We ran r²SCAN on LiBa3OsO6 (R-3c) and found that its volume of the unit cell (hexagonal axes) is 1032 Å³ and its number of formula units Z is 6. When Sc2ZrGa4 (Immm, orthorhombic) is calculated with r²SCAN, the volume of the unit cell (14 atoms) is 264.7 Å³. We ran PET-OMAD-S (machine-learned potential) on Li2ZrSe3 (C2/m, monoclinic) and found that its volume of the unit cell is 478.6 Å³ and its number of atoms in the cell is 24. When ordered In0.5Ga0.5Se (P4/mmm, tetragonal) is calculated with GGA-PBEsol, the volume of the unit cell is 89.95 Å³ and the number of atoms in the cell is 4. When LaP3O9·3H2O (P-6, hexagonal) is calculated with r²SCAN+rVV10, the volume of the unit cell (22 atoms) is 233.9 Å³. We ran r²SCAN on Co13Ir2 (P-1, triclinic) and found that its volume of the unit cell is 172.1 Å³ and its number of formula units Z is 1. When half-Heusler TiCoAs (F-43m, cubic) is calculated with PET-OMAD-S (machine-learned potential), the volume of the unit cell is 170.3 Å³ and the number of atoms in the cell is 12. When Cr2Ag5O6 (P-31m, trigonal) is calculated with PBE+U, the volume of the unit cell is 168.6 Å³ and the number of atoms in the cell is 13. We ran GGA-PBEsol on CoAgAl2 (Cmme, orthorhombic) and found that its volume of the unit cell (Z = 4) is 218.0 Å³ and its volume per atom is 13.63 Å³. When ordered Mg0.2Cd0.8O (I4/mmm, tetragonal) is calculated with r²SCAN, the volume of the unit cell (20 atoms) is 248.8 Å³ and the volume per atom is 12.44 Å³. We ran r²SCAN on Fe13Si2 (P-1, triclinic) and found that its volume of the unit cell (Z = 1) is 172.9 Å³. We ran r²SCAN on In6NP4As (R3) and found that its volume of the unit cell (hexagonal axes) is 866.8 Å³, its number of atoms in the cell is 36 and its volume per atom is 24.08 Å³. When β-thorium diarsenide is calculated with r²SCAN, the volume of the unit cell (6 atoms) is 145.3 Å³ and the volume per atom is 24.21 Å³. We ran PBEsol+D3(BJ) on PbHg2ZnTe4 (P-4m2, tetragonal) and found that its volume of the unit cell (8 atoms) is 279.4 Å³ and its volume per atom is 34.92 Å³. We ran optB86b-vdW on Na6Nb5SbF36 (P1, triclinic) and found that its volume of the unit cell (48 atoms) is 696.0 Å³. We ran r²SCAN on MgLaScZrO (Pmmm) and found that its volume of the unit cell is 103.8 Å³ and its number of formula units Z is 1. When C11b Ti2Pd is calculated with PET-OMAD-S (machine-learned potential), the volume of the unit cell is 93.20 Å³ and the number of atoms in the cell is 6. When YRhAl3 (Pnma, orthorhombic) is calculated with r²SCAN, the volume of the unit cell is 372.0 Å³ and the number of formula units Z is 4. When TiSnTe4 (P3m1, trigonal) is calculated with rVV10, the volume of the unit cell is 188.1 Å³, the number of atoms in the cell is 6 and the volume per atom is 31.34 Å³. When WGePt (Amm2, orthorhombic) is calculated with GGA-PBE, the volume of the unit cell is 386.7 Å³, the number of atoms in the cell is 24 and the volume per atom is 16.11 Å³. We ran MACE-MPA-0 (machine-learned potential) on NiAlP (F-43m, cubic) and found that its volume of the unit cell is 165.1 Å³, its number of formula units Z is 4 and its volume per atom is 13.75 Å³. When Hf2SiGeO8 (C222, orthorhombic) is calculated with SCAN+rVV10, the volume of the unit cell is 276.8 Å³ and the number of formula units Z is 2. When KNiO2 (P-3m1, trigonal) is calculated with r²SCAN+U, the volume of the unit cell (Z = 6) is 385.9 Å³ and the volume per atom is 16.08 Å³. We ran r²SCAN on Ga5As3Te3 (Pmm2, orthorhombic) and found that its volume of the unit cell is 292.7 Å³, its number of atoms in the cell is 11 and its volume per atom is 26.61 Å³.